Simulation summary

r2SCAN+D3(BJ) predicts that Al2Cl2I3Br (P1, #1) has a unit cell volume of 245.5 Å³ and a number of atoms in the cell of 8.
DFT (r2SCAN) predicts that LiBi2NbO6 (R3, #146) has a unit cell volume (hexagonal axes) of 400.2 Å³ and a number of atoms in the cell of 30.
PET-OMAD-S (machine-learned potential) predicts that AgTlTe (Pnma, #62) has a unit cell volume (12 atoms) of 322.8 Å³.
PET-MAD-S 1.6 (machine-learned potential) gives Li3AuB4C4 (P2/m, #10) a cell volume V (Z = 1) of 105.0 Å³.
DFT (r2SCAN) predicts that Ba3Au2Sc2O5 (I4/mmm, #139) has a conventional cell volume of 450.2 Å³, a number of atoms in the cell of 24 and a volume per atom of 18.76 Å³.
hybrid DFT (HSE06) predicts that Ti8AsP3Sb4 (I4/mmm, #139) has a unit cell volume of 597.2 Å³, a number of formula units Z of 2 and a volume per atom of 18.66 Å³.
rigid-ion Morse (force field) gives Ti2ZrSnO8 (I-4, #82) a volume of the unit cell of 265.8 Å³ and a number of formula units Z of 2.
DFT (r2SCAN) gives Ca2Co2AgAuGe4 (C222, #21) (remark: not the ground state; doubtful) a unit cell volume (20 atoms) of 370.3 Å³ and a volume per atom of 18.51 Å³.
r2SCAN+rVV10 gives Sr3CaBi12 (Pm, #6) a unit-cell volume (16 atoms) of 544.8 Å³ and a volume per atom of 34.05 Å³.
hybrid DFT (HSE06) gives TiRh (P2/m) a cell volume of 87.53 Å³ and a number of formula units Z of 3.
DFT (PBEsol) predicts that Ag2Cu3 (R-3m, #166) has a cell volume V (hexagonal axes, Z = 3) of 205.0 Å³.
DFT (r2SCAN) gives MnRu2RhGa2 (C2/m, #12) (remark: not the ground state) a volume of the unit cell of 323.7 Å³, a number of atoms in the cell of 24 and a volume per atom of 13.49 Å³.
rMS-RPBEl predicts that L12 TiPd3 has a volume of the unit cell (4 atoms) of 58.99 Å³.
DFT (PBEsol) predicts that TiNbCN (P4/mmm, #123) has a cell volume of 40.92 Å³ and a number of atoms in the cell of 4.
PET-OMat-S (machine-learned potential) predicts that Sc3NiAl3Si2 (P-62m) has a conventional cell volume (9 atoms) of 149.9 Å³ and a volume per atom of 16.66 Å³.
DFT (r2SCAN) predicts that Na2BiAuCl6 (R3) has a unit cell volume (hexagonal axes, 30 atoms) of 807.3 Å³.
DFT (PBEsol) gives CdCr2VO6 (R3) a unit cell volume (hexagonal axes) of 307.3 Å³ and a number of atoms in the cell of 30.
hybrid DFT (HSE06) gives cubic Laves phase NbCo2 a conventional cell volume (24 atoms) of 329.5 Å³.
HSEsol predicts that hexagonal K2GeF6 (P6_3mc, #186) has a conventional cell volume of 260.8 Å³ and a number of atoms in the cell of 18.
SevenNet-l3i5 (machine-learned potential) gives Mg2In3MnS8 (R-3m, #166) a volume of the conventional unit cell (hexagonal axes) of 930.5 Å³ and a number of atoms in the cell of 42.
DFT (PBEsol) gives RbNaSiO3 (Pc, #7) a cell volume V of 363.1 Å³ and a number of formula units Z of 4.
rMS-RPBEl predicts that Sc2C (Fd-3m, #227) has a volume of the conventional unit cell of 869.0 Å³ and a number of formula units Z of 16.
r2SCAN+SOC gives Sc3Ir2Ag3 (P-62m, #189) a unit-cell volume of 146.7 Å³ and a number of formula units Z of 1.
DFT (r2SCAN) gives SnGeSi14 (P-4m2) a cell volume (16 atoms) of 336.5 Å³.
DFT (LDA) gives half-Heusler TiCoSb (F-43m) a volume of the unit cell (Z = 4) of 191.1 Å³ and a volume per atom of 15.92 Å³.
PET-OMAD-S (machine-learned potential) predicts that SnSi9 (Imm2) has a unit cell volume (20 atoms) of 424.0 Å³ and a volume per atom of 21.20 Å³.
r2SCAN+rVV10 predicts that ZrPd2 (I4/mmm, #139) has a unit cell volume (Z = 2) of 101.8 Å³ and a volume per atom of 16.96 Å³.
DFT (r2SCAN) gives Heusler TiNi2Al a conventional cell volume (16 atoms) of 200.2 Å³.
vdW-DF predicts that RbCdP (P6_3/mmc, #194) has a unit-cell volume of 195.0 Å³ and a number of formula units Z of 2.
r2SCAN+D3(BJ) predicts that BaZrSe3 (Cmmm, #65) has a cell volume of 570.8 Å³, a number of atoms in the cell of 20 and a volume per atom of 28.54 Å³.
r2SCAN+rVV10 gives Mo4Se2STe5 (Cm, #8) a unit cell volume of 564.4 Å³, a number of formula units Z of 2 and a volume per atom of 23.52 Å³.
DFT (r2SCAN) gives Sc2Ru2In (Immm) a unit-cell volume (10 atoms) of 187.7 Å³.